mBEEF gives Ni3Pd(110) surface (P4/mmm, #123) (thickness t = 7.3 Å) (remark: doubtful: it includes the strain energy of another functional's geometry) a surface energy of 1.82 J/m². HSE06 + SOC gives AgAl2AuO4 (P-6m2, #187) a undoped conductivity over relaxation time (900 K) of 0.0029 ×10¹⁸ per Ω m s. r²SCAN+rVV10 predicts that CsNpPo2 (P6_3/mmc, #194) has a hole mass (in the ab plane) of 0.46 m_e. r2SCAN predicts that Ge2MgPt2Sr (P-3m1, #164) has a states at Fermi level with spin-orbit coupling of 0.40 per eV per atom. HSE06 gives erbium substituting for palladium in Ta₂Pd₃Se₈ (Pbam) (4g site at (0.14, 0.28, 0)) (remark: 4f levels left out) a transition level above valence band (+1/0) of 0.82 eV and a transition level below conduction band (+1/0) of 0.42 eV. r2SCAN predicts that LaCu3Ge (Cmcm) has a width of hyperbolic range of 0.00 eV and a mean interband ε2 from 800 to 2500 nm of 39. r2SCAN predicts that CuLa3Rh (P2_1/c, #14) has a nearest neighbours (Cu–Cu) of 2.75 Å, a nearest neighbours (La–Rh) of 2.78 Å and a nearest neighbours (La–Cu) of 2.92 Å. r2SCAN gives GaInTe2(0001) surface (R3m, #160) a surface energy of 0.03 J/m². r²SCAN+rVV10 with HSE06 band edges gives the point defect Si_Al in Al4GaSb5 (Imm2, #44) (4d site at (0, 0.4, 0.0)) (remark: further charges may be stable) a zero phonon line (hole capture at charge -1) of 1.38 eV and a relaxation energy (hole capture at charge -1) of 1.16 eV. r²SCAN+rVV10 gives cubic NbC(100)/perovskite KTaO3(110) a shortest distance across of 2.10 Å and an interface dipole of -0.173 eV. r²SCAN + SOC predicts that electrons in KBrF4 (I4/mcm) has a Seebeck coefficient at 600 K (doping 1e+18 per cm³) of -640 μV/K, a Seebeck coefficient at 600 K (doping 1e+19 per cm³) of -443 μV/K, a Seebeck coefficient at 600 K (doping 1e+20 per cm³) of -250 μV/K and a Seebeck coefficient at 600 K (doping 1e+21 per cm³) of -94 μV/K. r2SCAN predicts that Sr2Sn (Pnma) has an electrons per atom (filled shells, Sn 5s) of 1.7, a band centre from the valence band top (filled shells, Sn 5s) of -6.45 eV, an electrons per atom (filled shells, Sn 5p) of 4.5 and a band centre from the valence band top (filled shells, Sn 5p) of -0.99 eV. r2SCAN predicts that H5K3Pd (P4/mbm, #127) has a computed band gap of 3.33 eV. r2SCAN gives Ag2Ga10Sn (Fmmm, #69) a plasma frequency of 6.67 eV, a rms Fermi velocity of 9.48 ×10⁵ m/s, a resistivity times mean free path of 11.4 ×10⁻¹⁶ Ω m², a lowest plasma frequency of 5.82 eV, a highest plasma frequency of 7.70 eV and a resistivity times mean free path along best axis of 8.90 ×10⁻¹⁶ Ω m². r2SCAN gives CaIn7Mg3 (Cmcm, #63) a nearest neighbours (Mg–In) of 2.99 Å, a nearest neighbours (In–In) of 3.07 Å and a nearest neighbours (Ca–In) of 3.29 Å. r2SCAN gives Br6Cs2Np (Fm-3m, #225) (remark: not the ground state; doubtful) a shear modulus (Hill average) of 5.69 GPa, a Young's modulus (Hill average) of 14.58 GPa, an elastic constant C11 of 16.60 GPa, an elastic constant C12 of 8.37 GPa, an elastic constant C44 of 7.07 GPa and a Poisson's ratio (Hill average) of 0.281. SevenNet-0 (machine-learned potential) predicts that C7Si4Ti3 (R3m, #160) has a lowest optical phonon at the zone centre (negative if imaginary) of 45.21 cm⁻¹. HSE06 gives ZnCo2Se4 (Fd-3m) an electronic permittivity of 11.1, a refractive index of 3.33, a birefringence of 0.000, a reflectance below the gap of 0.290 and an electronic polarisability of 23.8 Å³ per formula unit. r2SCAN gives Ba4F4Ga2MnS6(201) surface (Cmce, #64) (S-terminated, with Ga beneath and, on the other side, S-terminated, with Ba beneath) a mean surface energy of 0.59 J/m², a filled surface states above valence top of 0.45 eV and a mean tensile surface stress averaged over directions of 0.3 N/m. HSE06 + SOC predicts that n-type carriers in AgGeInS4 (I-4, #82) has a Seebeck coefficient at 600 K (doping 1e+18 per cm³) of -415 μV/K, a Seebeck coefficient at 600 K (doping 1e+19 per cm³) of -224 μV/K and a Seebeck coefficient at 600 K (doping 1e+20 per cm³) of -77 μV/K. r²SCAN+U predicts that Ni2PtIrO8 (Cmmm) has a bulk modulus of 184 GPa. r²SCAN+rVV10 predicts that S3TeZn4 (Pm, #6) (remark: without LO-TO splitting) has a top optical phonon of 337 cm⁻¹. PBEsol predicts that 21R-silicon carbide (+2.4% axial strain in the [1-100] direction) has a lowest optical phonon at the zone centre (negative if imaginary) of 121.2 cm⁻¹, a mean electronic relative permittivity of 7.226 and a long-wavelength refractive index (mean over directions) of 2.688. In experiments on unstrained SiC (phase not stated), the electronic permittivity is 6.5. In experiments on unstrained SiC (wurtzite, P63mc), the refractive index is 2.648 (at 589.5 nm). r2SCAN gives Rh2SnY (Fm-3m, #225) a reflectance (450 nm) of 45 %, a reflectance (550 nm) of 39 %, a reflectance (633 nm) of 46 % and a reflectance (650 nm) of 48 %. r2SCAN predicts that Al4AuRu3 (Pmmm, #47) has an elastic constant (C11) of 352 GPa, an elastic constant (C12) of 130 GPa, an elastic constant (C13) of 121 GPa, an elastic constant (C22) of 365 GPa, an elastic constant (C23) of 134 GPa and an elastic constant (C33) of 344 GPa. r²SCAN+U+rVV10 shifted to the HSE06 gap gives Cl8KTl2W (P2/m, #10) a computed onset above band gap of 0.13 eV, an onset of direct absorption at 10 per μm of 1.52 eV, a direct absorption at 589 nm of 9.5 per μm and an efficiency of an ideal solar cell 0.5 μm thick by direct absorption of 29.6 %. band alignment (HSE06, as a correction to r²SCAN) gives magnesium indium oxide(001) surface (P4_122, #91) (against: GaN) (remark: about 0.4 eV more on a face of like energy) a barrier for holes from GaN by HSE06 of 0.71 eV. r²SCAN shifted to the HSE06 gap predicts that CuNpO5Sr (P-1, #2) has an onset of direct absorption at 1 per μm of 2.91 eV, a computed onset above band gap of 0.17 eV, an onset of direct absorption at 10 per μm of 4.23 eV, a direct absorption at 589 nm of 0.00 per μm and an efficiency of an ideal solar cell 0.5 μm thick by direct absorption of 5.0 %. r2SCAN predicts that H6IrLiRb2 (P-3m1, #164) has a distance to the next valence band of 0.00 eV. r2SCAN gives YPdAl4Ge2 (R-3m) a superconducting temperature at other mu star (0.10) of 0.00 K and a superconducting temperature at other mu star (0.16) of 0.00 K. r2SCAN gives B 1s core-level photoemission in yttrium dodecaboride (Fm-3m, #225) (reference: ZrB2, in space group 191) a binding energy from the Fermi level of 187.05 eV, a binding energy shift of -0.85 eV, an initial state part of the shift of -0.93 eV and a screening part of the shift of 0.08 eV. evGW0 from r²SCAN gives defect chalcopyrite HgIn2Te4 a least direct gap by evGW0 of 1.52 eV. In the lab, it shows a band gap of 0.86 eV (defect chalcopyrite, 298 K, structure assignment uncertain).